DFT results

r2SCAN with HSE06 band edges run on YSc3Se6 (P21/m), interstitial Se, in the growth that favours it most (remark: further charges may be stable) finished: formation energy with Fermi level in mid gap = 1.77 eV
r2SCAN with HSE06 band edges run on cubic yttria (Ia-3, no. 206), Cl_{O} defect, under the most favorable growth conditions for the defect (remark: further charges may be stable) finished: formation energy with Fermi level in mid gap = 0.01 eV
r2SCAN with HSE06 band edges run on yttrium gallium garnet (Y3Ga5O12), Cl_{O} defect, under the most favorable growth conditions for the defect finished: formation energy with Fermi level in mid gap = 1.33 eV
r2SCAN with HSE06 band edges run on 3C-silicon carbide (F-43m, no. 216), Sb_{C} defect, under the most favorable growth conditions for the defect (remark: further charges may be stable) finished: formation energy with Fermi level in mid gap = 6.02 eV
r2SCAN with HSE06 band edges run on wolframite-type ScTaO4 (P2/c), Ta on Sc's site, in the growth that favours it most finished: formation energy with Fermi level in mid gap = -2.37 eV
r2SCAN with HSE06 band edges run on AlP3Si (Pnma, no. 62), S_{P} defect, Wyckoff 4c, x = 0.11, y = 0.25, z = 0.09, in the chemical potential limit that most favors the defect finished: formation energy with Fermi level in mid gap = 0.66 eV
r2SCAN with HSE06 band edges run on Al3C3Sc (P6_3/mmc, no. 194), V_{C} defect, defect at 4f (1/3, 2/3, 0.09), optimal synthesis conditions for its formation (remark: further charges may be stable) finished: formation energy with Fermi level in mid gap = 0.75 eV
r2SCAN with HSE06 band edges run on O6PbTi2 (C2/m, no. 12), Al_{Pb} defect, chemical potentials set by the host's decomposition products finished: formation energy with Fermi level in mid gap = 1.72 eV
r2SCAN+rVV10 with HSE06 band edges run on BaMg2P2 (P-3m1, no. 164), Ba_{Mg} defect, under the most favorable growth conditions for the defect finished: formation energy with Fermi level in mid gap = 1.79 eV
r2SCAN with HSE06 band edges run on bromellite (beryllia), S_{O} defect, under the most favorable growth conditions for the defect (remark: further charges may be stable) finished: formation energy with Fermi level in mid gap = 3.21 eV
r2SCAN+rVV10 with HSE06 band edges run on As2K4Zn (R-3m, no. 166), V_{As} defect, under the most favorable growth conditions for the defect (remark: further charges may be stable) finished: formation energy with Fermi level in mid gap = 0.28 eV
r2SCAN with HSE06 band edges run on AgF6MgY (P4_2nm, no. 102), Y_{Mg} defect, under the most favorable growth conditions for the defect finished: formation energy with Fermi level in mid gap = 2.19 eV
r2SCAN+rVV10 with HSE06 band edges run on CdSTe4Zn4 (Imm2, no. 44), Ce_{Cd} defect, under the most favorable growth conditions for the defect (remark: further charges may be stable) finished: formation energy with Fermi level in mid gap = 1.42 eV
r2SCAN with HSE06 band edges run on Al3InP4 (P-43m, no. 215), C_{P} defect, under the most favorable growth conditions for the defect finished: formation energy with Fermi level in mid gap = 1.60 eV
r2SCAN with HSE06 band edges run on Ta4Co5As5 (I-4), P on As's site, site 8g at 0.09 0.21 0.75, in the growth that favours it most finished: formation energy with Fermi level in mid gap = 0.58 eV
r2SCAN with HSE06 band edges run on reidite (zirconium orthosilicate), V_{O} defect, under the most favorable growth conditions for the defect finished: formation energy with Fermi level in mid gap = 0.06 eV
r2SCAN with HSE06 band edges run on heidornite (B5Ca3ClH2Na2O18S2), La_{Ca} defect, 8f position, fractional coordinates 0.09, 0.26, 0.6, synthesis conditions most favouring the defect finished: formation energy with Fermi level in mid gap = 1.22 eV
r2SCAN with HSE06 band edges run on Cd7MgO8 (P3m1, no. 156), Mg_{i} defect, under the most favorable growth conditions for the defect (remark: further charges may be stable) finished: formation energy with Fermi level in mid gap = -0.89 eV
r2SCAN with HSE06 band edges run on BTO (C222_1, no. 20), Ta_{Ti} defect, Wyckoff 4a (0.03, 0, 0), at the chemical potential limit that most favors the defect (remark: further charges may be stable) finished: formation energy with Fermi level in mid gap = -1.33 eV
r2SCAN with HSE06 band edges run on Ba2InO3F (P4/nmm), Sm on In's site, in the growth that favours it most finished: formation energy with Fermi level in mid gap = 0.30 eV
r2SCAN with HSE06 band edges run on Cu2MgS3SeSi (Cm, no. 8), H_{i} defect, under the most favorable growth conditions for the defect finished: formation energy with Fermi level in mid gap = 1.90 eV
r2SCAN+rVV10 with HSE06 band edges run on BaCuScTe2Se (Cmcm), Te vacancy, in the growth that favours it most (remark: further charges may be stable) finished: formation energy with Fermi level in mid gap = 2.71 eV
r2SCAN with HSE06 band edges run on AsGaSZn (R3m, no. 160), V_{As} defect, under the most favorable growth conditions for the defect (remark: further charges may be stable) finished: formation energy with Fermi level in mid gap = 2.38 eV
r2SCAN with HSE06 band edges run on zinc-blende GeSi (F-43m), Mg on Si's site, in the growth that favours it most finished: formation energy with Fermi level in mid gap = 2.31 eV